At the r²SCAN level, TiTa₂Mn (space group P4/mmm) shows a ΔEf of 0.00 eV per atom.

According to r²SCAN, HfTa₂Ga₂ (space group P4/mbm) has a CIE L* of 72, a CIELAB a* of 1, a CIELAB b* (+ yellow, − blue) of 0.00 and a chroma C* of 1.

At the r²SCAN+rVV10 shifted to the HSE06 gap level, Na₄ZnP₂ (space group R-3m) shows a refractive index in the long-wavelength limit of 2.35, an ε_inf of 5.53, a RI at 589 nm of 2.71, a Δn(λ → ∞) of 0.542, a Δn at 589 nm of 0.775 and an absorption threshold for vertical transitions at α = 1 μm⁻¹ of 2.29 eV.

At the TM level, the (110) surface of SrAgBi (space group F-43m) (12.5 Å film) (remark: doubtful: it includes the strain energy of another functional's geometry) shows a surface energy of 0.68 J/m2.

At the r²SCAN+rVV10 level, Sr₂GaAlSe₅ (space group Cmc2₁) shows a conduction-band density-of-states effective mass of 0.65 m₀, a Nc at room temperature of 1.3e+19 cm⁻³, an energy difference between the first and second conduction bands of 0.22 eV, a hole eff. mass of 0.90 m₀, a m*_DOS,h of 1.3 m₀ and a Nv at room temperature of 3.7e+19 cm⁻³.

According to r²SCAN+U, MnGe(BO₃)₂ (space group R-3) has a Debye velocity vD of 4.77 km s⁻¹, a maximum speed of sound in any direction of 9.39 km s⁻¹, a slowest speed of sound in any crystal direction of 3.46 km s⁻¹, a polycrystalline acoustic impedance of 35.4 MRayl and a Cahill–Watson–Pohl κL,min at room temperature of 1.55 W m⁻¹ K⁻¹.

At the GGA-PBEsol level, MoIr (space group Pmma) shows a mean atomic volume of 14.5 A^3/atom.

According to r²SCAN+rVV10, ZnTe (space group Pmmn) has a conduction-band density-of-states effective mass of 0.63 m₀, a Nc at room temperature of 1.3e+19 cm⁻³, an energy difference between the first and second conduction bands of 0.00 eV, a hole eff. mass of 0.39 m₀, a m*_DOS,h of 0.63 m₀ and a Nv at room temperature of 1.3e+19 cm⁻³. Experiment gives ZnTe (phase not stated) a hole mass of 0.6 m_e (300 K, zincblende and wurtzite not distinguished).

According to r²SCAN, Nb₄VGa₃ (space group I4/mcm) has a ΔEf of -0.40 eV per atom.

According to r²SCAN, Ca₂ZnN₂ (space group C2/m) has a hole eff. mass (10° from a) of 0.64 m₀, an effective mass of holes at 10° to the ab-plane normal of 2.0 m₀ and a b-axis hole mass mh,b of 7.6 m₀.

At the GGA-PBEsol level, CaHfN2 (space group R-3m) shows a mean atomic volume of 12.8 A^3/atom.

According to HSE, Pb_{P} in skutterudite IrP₃ (1 of 24 replaced) has a substitutional energy of 3.45 eV.